Simulation summary

Crystal & Space group & Case & Method & Frequency of the softest of the zone-centre optic and cell-doubling modes calculated with r2SCAN [cm^-1] \\
\hline
KAu3S2 & P-3m1 & element: K & r2SCAN & 13 \\